First-principles data

tetragonal intermetallic Nb2TiMo (P4/mmm, No. 123) by GGA-PBEsol => cell volume V 66.25 Å³, number of atoms in the cell 4
tetragonal intermetallic TiRhCu2 (I4/mmm, No. 139) by DFT-LDA => cell volume 99.50 Å³, number of formula units Z 2, volume per atom 12.44 Å³
tetragonal intermetallic Ti8Mo2NiPt (I4/mmm, No. 139) by PET-OMat-S (machine-learned potential) => unit-cell volume 379.6 Å³, number of atoms in the cell 24
ferroelectric LiTaO3 by LAK => unit-cell volume (hexagonal axes) 321.5 Å³, number of formula units Z 6
cubic intermetallic Cu3Ga (Pm-3m, No. 221) by SevenNet-0 (machine-learned potential) => unit cell volume 50.12 Å³, number of atoms in the cell 4, volume per atom 12.53 Å³
tetragonal Mg2GeZnO4 (P4mm, No. 99) by MACE-MPA-0 (machine-learned potential) => volume of the conventional unit cell 96.82 Å³, number of formula units Z 1
triclinic Ga(PHS3)(SH) (P1, No. 1) by r2SCAN+rVV10 => unit-cell volume (8 atoms) 163.6 Å³
La3ScSe6 (R-3c) by r2SCAN+rVV10 => cell volume (hexagonal axes, 60 atoms) 1571 Å³
tetragonal intermetallic Ca2IrPd3Ga4 (P-4m2, No. 115) by r²SCAN => volume of the conventional unit cell 185.5 Å³, number of atoms in the cell 10
rhombohedral intermetallic IrCo (R-3m, No. 166) by SevenNet-l3i5 (machine-learned potential) (remark: not the ground state) => unit-cell volume (hexagonal axes) 76.32 Å³, number of atoms in the cell 6, volume per atom 12.72 Å³
SrCuS2 (P4/mmm) by r²SCAN => cell volume 87.55 Å³, number of formula units Z 1
tetragonal barium yttrium niobium oxide (Ba2YNbO6) (P4/mmm, No. 123) by GGA-PBEsol => unit-cell volume (Z = 1) 149.5 Å³
Ti2GeC MAX phase (P63/mmc, No. 194) by DFT-LDA => volume of the unit cell 101.4 Å³, number of atoms in the cell 8, volume per atom 12.68 Å³
rhombohedral ordered GaP0.25As0.5Sb0.25 (R3m, No. 160) by GFN1-xTB (tight binding) => volume of the unit cell (hexagonal axes, 24 atoms) 595.8 Å³
orthorhombic rubidium platinum sulfide (Rb2PtS2) (Immm, No. 71) by r2SCAN+rVV10 => unit cell volume 258.2 Å³, number of formula units Z 2, volume per atom 25.82 Å³
bixbyite-type Zr2ON2 (Ibca, No. 73) by r²SCAN => unit-cell volume (80 atoms) 1042 Å³
tetragonal ordered Hf0.5Zr0.5Si0.5Ge0.5O4 (I-4, No. 82) by MACE-MPA-0+D3(BJ) (machine-learned potential) => unit cell volume (24 atoms) 246.0 Å³
antifluorite Na2Se by PET-OMat-S (machine-learned potential) => unit cell volume 322.1 Å³, number of formula units Z 4, volume per atom 26.84 Å³
monoclinic BSeCl (C2/m, No. 12) by r2SCAN+rVV10 => volume of the conventional unit cell 286.6 Å³, number of atoms in the cell 12, volume per atom 23.88 Å³
orthorhombic magnesium copper oxide (Mg2Cu5O7) (Imm2, No. 44) by GGA-PBEsol => unit cell volume (Z = 2) 315.1 Å³
trigonal ordered Cd0.125Hg0.375Zn0.5S (P3m1, No. 156) by DFT-LDA => unit cell volume 344.4 Å³, number of atoms in the cell 16
cubic sodium silver selenide (Na3Ag5Se4) (P-43m, No. 215) by GGA-PBEsol => volume of the unit cell 262.1 Å³, number of formula units Z 1
orthorhombic lithium strontium bismuth telluride (LiSr4BiTe3) (Pnma, No. 62) by r2SCAN+rVV10 => unit-cell volume 1251 Å³, number of atoms in the cell 36
monoclinic Mo4SSe3Te4 (Pm, No. 6) by rev-vdW-DF2 => cell volume V 272.3 Å³, number of formula units Z 1, volume per atom 22.69 Å³